Simulation summary

tetragonal Ti4CO [I41md, tetragonal] by DFT (r2SCAN) => ω_p (E ∥ a) 2.3 eV, c-axis plasma frequency 3.4 eV
tetragonal ordered Ga0.5Al0.5Sb [I-42d, tetragonal], Si_Al by r²SCAN+rVV10 with HSE06 band edges => zero-phonon line (ZPL) for hole capture at q = -1 1.14 eV
cassiterite (tin dioxide), Zn_Sn–Zn_Sn center by hybrid DFT (HSE06) (remark: the host may rearrange around Zn_Sn–Zn_Sn(0)) => pairing energy for Zn_Sn[0] + Zn_Sn[0] ⇌ (Zn_Sn–Zn_Sn)[0] (positive = bound) 1.96 eV
monoclinic MoZrCa2O6 [P21/c, monoclinic] by r²SCAN+U => mean Ca on-site force constant 115 N/m, mean Zr on-site force constant 362 N/m, mean Mo on-site force constant 435 N/m, mean O on-site force constant 182 N/m
monoclinic iron carbonate [C2/c, monoclinic], at 300 K by r²SCAN+U => κ_ph 7.3 W/(m·K), lattice thermal conductivity κ_l in the absence of isotopic disorder 7.4 W/(m·K), lattice thermal conductivity including grain-boundary scattering (100 nm grains) 6.0 W/(m·K), phononic thermal diffusivity 2.8 mm²/s, constant-volume heat capacity 2.65 MJ/(m³ K), anharmonic phonon linewidth as a percentage of phonon frequency (weighted by heat capacity) 1.6; vs experiment: FeCO3 (siderite, R-3c): thermal conductivity = 3 W/(m K) (298 K, average of literature measurements, mostly 20-35 C)
ilmenite-type zinc metasilicate, -1.5% uniaxial strain along [1-100] by hybrid DFT (HSE06) (remark: without LO-TO splitting) => top zone-centre optical mode 814 1/cm
AcBiCd2O6 [R3] by DFT (r2SCAN) => electron density-of-states effective mass 0.29 m_0, electron effective density of states (Nc) at 300 K 4e+18 per cm³, splitting between the lowest and second-lowest conduction bands 3.33 eV, valence-band hole effective mass 4.7 m_0, valence band DOS mass 12 m_0, effective density of states for holes at T = 300 K 1.1e+21 per cm³
monoclinic GaTlK2Se6 [Cm, monoclinic] by DFT (r2SCAN) (remark: without LO-TO splitting) => top zone-centre optical mode 215 1/cm
orthorhombic Cu5Pt5Ba2 [Pmmm, orthorhombic] by DFT (r2SCAN) => reflectance at 450 nm 56 %, reflectance at 550 nm 58 %, reflectance at 633 nm 59 %, reflectance at 650 nm 58 %
CsAcF4 [P4/mmm], +1% uniaxial strain along [001] by DFT (PBEsol) => static relative permittivity 7.8
rhombohedral Zr3PtS6Se2 [R-3m, rhombohedral], +1.6% uniaxial strain along [0001] by GFN1-xTB (tight binding) => E(ε) − E(0) 0.534 meV per atom, stress along the uniaxial loading direction (positive for tension) 0.524 GPa
LaCuAu [P-6m2] by DFT (r2SCAN) => rigidity modulus 18.8 GPa, Young modulus 52.4 GPa, Poisson ratio (ν) 0.39, ρ 9.79 g/cm^3, B 77.7 GPa, elastic anisotropy index Aᵁ 0.59
monoclinic Rh2CoGe4 [C2/m, monoclinic] by DFT (r2SCAN) => ρλ along the worst axis 48.4 ×10⁻¹⁶ Ω m²
trigonal NiThSiH [P3m1, trigonal] by DFT (r2SCAN) => main component V_zz of the EFG tensor at Th 0.08 ×10²¹ V/m², electric field gradient asymmetry η at the thorium nucleus 0.00, absolute value of eQV_zz/h at the thorium nucleus 5.69 MHz, highest-frequency Th NQR line 1.71 MHz, main component V_zz of the EFG tensor at Ni 2.58 ×10²¹ V/m², electric field gradient asymmetry η at the nickel nucleus 0.00
Sc3Ir5Si2 [P4/mbm], (110) surface by DFT (r2SCAN) => WF 3.48 eV
trigonal PtCo [P-3m1, trigonal], +1% biaxial strain in the (0001) plane, other dimensions held by PBEsol+DMFT => largest long-lived d-shell local moment in the paramagnetic state 1.286 μB, largest instantaneous d-shell magnetic moment 1.795 μB, quasiparticle mass enhancement factor m*/m_b 2.780